Computed values

compound & symmetry & system & method & remark & result & lab value \\
\hline
YPtAl4 & Cmcm & - & r²SCAN & - & E$_{hull}$ 60 meV atom⁻¹; atomisation energy per atom 4.81 eV/atom; total DOS at the Fermi energy 0.31 per eV per atom; unrenormalised electronic heat capacity coefficient 4.44 mJ/(mol K²); mass density 5.92 g/cm3; heat of formation with spin-orbit effects included -0.783 eV/atom & - \\
LaHfSbO$_6$ & P2$_1$/c & - & PET-MAD, harmonic, at constant volume, on a structure that the potential relaxed and DFT didn't & - & MLIP harmonic C$_V$(298 K) 174.6 J/(mol K) & - \\
ZrAg2Zn & P4mm & - & r²SCAN & - & E$_{hull}$ 89 meV atom⁻¹; atomisation energy per atom 3.31 eV/atom; total DOS at the Fermi energy 0.71 per eV per atom; unrenormalised electronic heat capacity coefficient 6.72 mJ/(mol K²); mass density 8.69 g/cm3 & - \\
GeSi5C6 & Pmm2 & - & PBEsol & - & lowest zone-centre optic mode frequency (negative when imaginary) 169.8 cm⁻¹; mean linear expansion coefficient α at 300 K 2.443 10⁻⁶/K; heat-capacity-weighted average of the mode Grüneisen parameters at 300 K 0.712; molar heat capacity at constant pressure and 300 K 169.9 J/(mol K); entropy (298.15 K) 117.42 J/(mol K) & - \\
KCu4S3 & P4/mmm & - & PBEsol & - & lowest zone-centre optic mode frequency (negative when imaginary) 57.29 cm⁻¹; mean linear expansion coefficient α at 300 K 29.86 10⁻⁶/K; heat-capacity-weighted average of the mode Grüneisen parameters at 300 K 2.040; molar heat capacity at constant pressure and 300 K 200.80 J/(mol K); entropy (298.15 K) 302.16 J/(mol K) & - \\
D022 vanadium trialuminide (VAl3) & - & +4.5% shear strain between [100] and [001] & PBEsol+DMFT & - & Sommerfeld parameter γ 3.056 mJ/(mol K²) & - \\
barium scandium titanium oxide Ba$_2$ScTiO$_6$ & Fm$\bar{3}$m & - & r²SCAN & - & lowest zone-centre optic mode frequency (negative when imaginary) 120.2 cm⁻¹; mean linear expansion coefficient α at 300 K 9.383 10⁻⁶/K; heat-capacity-weighted average of the mode Grüneisen parameters at 300 K 1.647; molar heat capacity at constant pressure and 300 K 216.8 J/(mol K); entropy (298.15 K) 235.1 J/(mol K) & - \\
SrIn$_2$Sn$_6$ intermetallic & Cmmm & - & r²SCAN & - & E$_{hull}$ 167 meV atom⁻¹; atomisation energy per atom 2.95 eV/atom; total DOS at the Fermi energy 0.40 per eV per atom; unrenormalised electronic heat capacity coefficient 8.55 mJ/(mol K²); mass density 6.68 g/cm3; heat of formation with spin-orbit effects included -0.047 eV/atom & - \\
Sc$_2$AgZn$_3$ intermetallic & Pmm2 & - & r²SCAN & - & E$_{hull}$ 38 meV atom⁻¹; atomisation energy per atom 2.90 eV/atom; total DOS at the Fermi energy 0.58 per eV per atom; unrenormalised electronic heat capacity coefficient 8.22 mJ/(mol K²); mass density 6.17 g/cm3 & - \\
Ti$_2$GaN MAX phase & - & - & r²SCAN & - & vibrational contribution to the entropy at 50 K 4.4 J/(mol K); vibrational contribution to the entropy at 100 K 19.6 J/(mol K); vibrational contribution to the entropy at 200 K 54.8 J/(mol K); vibrational contribution to the entropy at 298 K 84.4 J/(mol K); vibrational contribution to the entropy at 600 K 146.0 J/(mol K); vibrational contribution to the entropy at 1000 K 195.2 J/(mol K) & - \\
hafnium nickel silicide HfNi$_2$Si$_2$ & I4/mmm & - & r²SCAN & - & molar heat capacity at constant volume at 50 K 23.5 J/(mol K); molar heat capacity at constant volume at 100 K 57.5 J/(mol K); molar heat capacity at constant volume at 200 K 94.0 J/(mol K); molar heat capacity at constant volume at 298 K 108.5 J/(mol K); molar heat capacity at constant volume at 600 K 120.0 J/(mol K); molar heat capacity at constant volume at 1000 K 123.0 J/(mol K) & - \\
CeFeSiN & P4/nmm & - & r²SCAN & - & E$_{hull}$ 0.0 meV atom⁻¹; atomisation energy per atom 5.56 eV/atom; total DOS at the Fermi energy 0.72 per eV per atom; unrenormalised electronic heat capacity coefficient 6.76 mJ/(mol K²); mass density 6.64 g/cm3 & - \\
Co$_2$In$_3$ intermetallic & P$\bar{3}$m1 & - & PBEsol+DMFT & - & Sommerfeld parameter γ 24.135 mJ/(mol K²) & - \\
NiO & Fm-3m & - & a learned potential, quasi-harmonic to first order, at constant pressure, on a structure that the potential relaxed and DFT didn't & - & molar heat capacity C$_p$ at 300 K using a machine-learning force field 41.0 J/(mol K) & heat capacity = 10.6 cal/(mol K) (298 K) \\
amorphous Zr45Si29Ti20Mo6 & - & - & r²SCAN & a learned potential made the glass & D(E$_F$) 0.80 per eV per atom; bare electronic specific heat coefficient 2.3 ×10⁻⁴ k_B/K per atom & - \\
trinickel silicide (Ni3Si) & Pm$\bar{3}$m & - & PBEsol+DMFT & - & Sommerfeld parameter γ 7.104 mJ/(mol K²) & - \\
AuBe$_{12}$ intermetallic & I4/mmm & - & r²SCAN & - & E$_{hull}$ 128 meV atom⁻¹; atomisation energy per atom 3.68 eV/atom; total DOS at the Fermi energy 0.23 per eV per atom; unrenormalised electronic heat capacity coefficient 7.0 mJ/(mol K²); mass density 4.44 g/cm3; heat of formation with spin-orbit effects included 0.080 eV/atom & - \\
MnGaSn intermetallic & I4/mmm & - & r²SCAN & - & vibrational contribution to the entropy at 50 K 13.5 J/(mol K); vibrational contribution to the entropy at 100 K 42.6 J/(mol K); vibrational contribution to the entropy at 200 K 86.1 J/(mol K); vibrational contribution to the entropy at 298 K 114.3 J/(mol K); vibrational contribution to the entropy at 600 K 165.3 J/(mol K); vibrational contribution to the entropy at 1000 K 203.4 J/(mol K) & - \\
calcium platinum silicide Ca$_2$Pt$_6$Si & C2/m & - & r²SCAN & - & E$_{hull}$ 31 meV atom⁻¹; atomisation energy per atom 5.68 eV/atom; total DOS at the Fermi energy 0.31 per eV per atom; unrenormalised electronic heat capacity coefficient 6.57 mJ/(mol K²); mass density 13.39 g/cm3; heat of formation with spin-orbit effects included -0.864 eV/atom & - \\
C$_6$H$_4$N$_{10}$S$_2$Zn & C2/c & - & r2SCAN+rVV10 & - & vibrational contribution to the entropy at 50 K 46 J/(mol K); vibrational contribution to the entropy at 100 K 122 J/(mol K); vibrational contribution to the entropy at 200 K 248 J/(mol K); vibrational contribution to the entropy at 298 K 350 J/(mol K); vibrational contribution to the entropy at 600 K 593 J/(mol K); vibrational contribution to the entropy at 1000 K 823 J/(mol K) & - \\
Pd$_3$BBi & Pm$\bar{3}$m & - & r²SCAN & - & E$_{hull}$ 128 meV atom⁻¹; atomisation energy per atom 4.31 eV/atom; total DOS at the Fermi energy 0.46 per eV per atom; unrenormalised electronic heat capacity coefficient 5.40 mJ/(mol K²); mass density 11.21 g/cm3; heat of formation with spin-orbit effects included -0.113 eV/atom & - \\
Ir$_3$Ni intermetallic & P4/mmm & - & PBEsol+DMFT & - & Sommerfeld parameter γ 10.744 mJ/(mol K²) & - \\
Pd2AuTe6 & P-31m & -2.4% biaxial strain in the (0001) plane & PBEsol+DMFT & - & Sommerfeld parameter γ 11.970 mJ/(mol K²) & - \\
V2WNb2 & R-3m & - & PBEsol+DMFT & - & Sommerfeld parameter γ 18.930 mJ/(mol K²) & - \\
protactinium chromium silicide Pa$_2$CrSi$_2$ & Immm & - & PET-OMat, harmonic, at constant volume, on a structure that the potential relaxed and DFT didn't & - & MLIP harmonic C$_V$(298 K) 113.0 J/(mol K) & - \\
YPd3Au4 & Immm & - & r²SCAN & - & E$_{hull}$ 18 meV atom⁻¹; atomisation energy per atom 4.25 eV/atom; total DOS at the Fermi energy 0.35 per eV per atom; unrenormalised electronic heat capacity coefficient 6.56 mJ/(mol K²); mass density 14.27 g/cm3; heat of formation with spin-orbit effects included -0.488 eV/atom & - \\
MnNb3Se8 & P-6m2 & - & r2SCAN+rVV10 & - & E$_{hull}$ 32 meV atom⁻¹; atomisation energy per atom 4.68 eV/atom; total DOS at the Fermi energy 0.35 per eV per atom; unrenormalised electronic heat capacity coefficient 9.7 mJ/(mol K²); mass density 6.08 g/cm3 & - \\
Cu$_2$CdSiTe$_2$Se$_2$ & Fmm2 & - & r2SCAN+rVV10 & - & vibrational contribution to the entropy at 50 K 52.0 J/(mol K); vibrational contribution to the entropy at 100 K 126.4 J/(mol K); vibrational contribution to the entropy at 200 K 236.8 J/(mol K); vibrational contribution to the entropy at 298 K 309.6 J/(mol K); vibrational contribution to the entropy at 600 K 444.8 J/(mol K); vibrational contribution to the entropy at 1000 K 545.6 J/(mol K) & - \\
cobalt iridium arsenide CoIrAs$_6$ & C2/m & - & r²SCAN & - & E$_{hull}$ 12 meV atom⁻¹; atomisation energy per atom 4.01 eV/atom; total DOS at the Fermi energy 0.002 per eV per atom; unrenormalised electronic heat capacity coefficient 0.040 mJ/(mol K²); mass density 7.94 g/cm3; heat of formation with spin-orbit effects included -0.376 eV/atom & - \\
Cu$_3$Ga intermetallic & Pm$\bar{3}$m & - & r²SCAN & - & E$_{hull}$ 10 meV atom⁻¹; atomisation energy per atom 3.73 eV/atom; total DOS at the Fermi energy 0.28 per eV per atom; unrenormalised electronic heat capacity coefficient 2.60 mJ/(mol K²); mass density 8.91 g/cm3 & - \\
cadmium tetraphosphide (CdP4) & P2$_1$/c & - & r²SCAN & - & vibrational contribution to the entropy at 50 K 19.5 J/(mol K); vibrational contribution to the entropy at 100 K 48.0 J/(mol K); vibrational contribution to the entropy at 200 K 100.0 J/(mol K); vibrational contribution to the entropy at 298 K 140.0 J/(mol K); vibrational contribution to the entropy at 600 K 220.0 J/(mol K); vibrational contribution to the entropy at 1000 K 282.0 J/(mol K) & - \\
Nb$_{14}$RhSn intermetallic & Cmmm & - & r²SCAN & - & E$_{hull}$ 51 meV atom⁻¹; atomisation energy per atom 6.27 eV/atom; total DOS at the Fermi energy 0.92 per eV per atom; unrenormalised electronic heat capacity coefficient 34.9 mJ/(mol K²); mass density 8.82 g/cm3; heat of formation with spin-orbit effects included -0.095 eV/atom & - \\